Task: estimate the r2SCANh result for monoclinic TaAg<sub>24</sub>Sb<sub>7</sub>S<sub>32</sub> (Cm).
Answer: unit cell volume (128 atoms) 3091 Å³ and volume per atom 24.15 Å³

Task: estimate the DFT-PBE result for AsSbSTe2 (C2/m).
Answer: cell volume V (20 atoms) 591.2 Å³

Q: What does DFT-PBEsol give for Pt (Fm-3m)?
A: The cell volume (4 atoms) is 59.90 Å³ and the volume per atom is 14.98 Å³.

Task: estimate the SevenNet-0 (machine-learned potential) result for Ti2ZnGa (P4/mmm).
Answer: unit cell volume 61.78 Å³ and number of formula units Z 1

Task: estimate the DFT-PBE result for marcasite-type RuSb<sub>2</sub> (Pnnm).
Answer: unit-cell volume 131.1 Å³ and number of atoms in the cell 6

Task: estimate the DFT-r2SCAN result for hexagonal Ni<sub>7</sub>Si (P-6m2) (remark: doubtful).
Answer: volume of the unit cell 83.92 Å³ and number of atoms in the cell 8

Q: What does AM05 give for tetragonal Al<sub>2</sub>LuScO<sub>6</sub> (I-42m)?
A: The volume of the conventional unit cell is 190.1 Å³ and the number of atoms in the cell is 20.

Q: What does DFT (LDA) give for tetragonal IrSr<sub>2</sub>H<sub>5</sub> (I4mm)?
A: The cell volume V (16 atoms) is 209.0 Å³.